First-principles data

| Formula | Symmetry | Theory | Result |
|---|---|---|---|
| C₁₁H₁₅Cl₂NO₂ | P2₁, monoclinic | r²SCAN+rVV10 | elastic constant C44 5.2 GPa; elastic constant C55 4.6 GPa; elastic constant C66 4.3 GPa; elastic constant C15 3.8 GPa; elastic constant C25 2.2 GPa; elastic constant C35 0.7 GPa |
| Pd₃Al | P4/mbm, tetragonal | r²SCAN | elastic constant C11 274 GPa; elastic constant C12 104 GPa; elastic constant C13 141 GPa; elastic constant C33 249 GPa; elastic constant C44 76.8 GPa; elastic constant C66 37.6 GPa |
| SrRhSb | P2₁/c, monoclinic | r²SCAN+rVV10 | elastic constant C46 0.1 GPa |
| MnHf2S4 | C2/m | r²SCAN | elastic constant C44 45.7 GPa; elastic constant C55 35.9 GPa; elastic constant C66 52.0 GPa; elastic constant C15 -5.1 GPa; elastic constant C25 -3.5 GPa; elastic constant C35 -8.3 GPa |
| Zr₂PSe₂ | R-3m, rhombohedral | r²SCAN+rVV10 | elastic constant C11 154 GPa; elastic constant C12 37.7 GPa; elastic constant C13 16.8 GPa; elastic constant C33 58.4 GPa; elastic constant C44 16.7 GPa; elastic constant C14 -5.9 GPa |
| C₂₂H₂₆CdN₈O₆ | P-1, triclinic | r²SCAN+rVV10 | elastic constant C24 0.4 GPa; elastic constant C25 -2.6 GPa; elastic constant C26 1.8 GPa; elastic constant C34 6.2 GPa; elastic constant C35 3.4 GPa; elastic constant C36 -2.7 GPa |
| CaAl₁₂ | I4/mmm, tetragonal | r²SCAN | elastic constant C11 136 GPa; elastic constant C12 45.2 GPa; elastic constant C13 55.3 GPa; elastic constant C33 117 GPa; elastic constant C44 31.7 GPa; elastic constant C66 23.0 GPa |
| TiSeS | R3m, rhombohedral | r²SCAN+rVV10 | elastic constant C11 125 GPa; elastic constant C12 27.6 GPa; elastic constant C13 9.8 GPa; elastic constant C33 38.6 GPa; elastic constant C44 3.9 GPa; elastic constant C14 -1.1 GPa |
| C₇H₄N₂F₂ | P-1, triclinic | r²SCAN+rVV10 | elastic constant C11 17.9 GPa; elastic constant C12 11.6 GPa; elastic constant C13 6.0 GPa; elastic constant C22 26.2 GPa; elastic constant C23 11.8 GPa; elastic constant C33 33.0 GPa |
| Ni(NO₃)₃ | Ima2, orthorhombic | r²SCAN+U | elastic constant C11 62.9 GPa; elastic constant C12 6.4 GPa; elastic constant C13 8.6 GPa; elastic constant C22 32.6 GPa; elastic constant C23 33.2 GPa; elastic constant C33 39.1 GPa |
| Ca₄Au₅Si₃ | Cm, monoclinic | r²SCAN | elastic constant C11 126 GPa; elastic constant C12 53.9 GPa; elastic constant C13 56.7 GPa; elastic constant C22 157 GPa; elastic constant C23 61.1 GPa; elastic constant C33 119 GPa |
| Be₂Ge₂As₃P | C2, monoclinic | r²SCAN | elastic constant C46 -0.1 GPa |
| Y₁₀Ge₃Sb₃ | P-62m, hexagonal | r²SCAN | elastic constant C11 148 GPa; elastic constant C12 52.2 GPa; elastic constant C13 35.2 GPa; elastic constant C33 115 GPa; elastic constant C44 45.7 GPa |
| Na2AuP | Cmcm | r²SCAN | elastic constant C44 31.8 GPa; elastic constant C55 5.3 GPa; elastic constant C66 16.2 GPa |
| Cd₄GeS₆ | Cc, monoclinic | r²SCAN | elastic constant C46 -0.6 GPa |
| CuV₅O₁₂ | C2, monoclinic | r²SCAN+U | elastic constant C11 131 GPa; elastic constant C12 57.5 GPa; elastic constant C13 49.2 GPa; elastic constant C22 103 GPa; elastic constant C23 47.1 GPa; elastic constant C33 111 GPa |